Simulation summary

formula & symmetry & method & remark & result \\
\hline
Mg$_{2}$Zr$_{2}$Zn & I4/mmm & r2SCAN & - & conventional cell volume (10 atoms) 205.9 Å³ \\
MnCr2V3O6(OH)6 & P1 & r2SCAN & - & conventional cell volume 196.3 Å³; number of formula units Z 1 \\
LiBaB$_{9}$O$_{15}$ & R$\bar{3}$c & PBEsol & - & conventional cell volume (hexagonal axes, 156 atoms) 1799 Å³; volume per atom 11.53 Å³ \\
SrFe2TiO6 & R32 & BLYP & not the ground state & conventional cell volume (hexagonal axes) 354.7 Å³; number of formula units Z 3 \\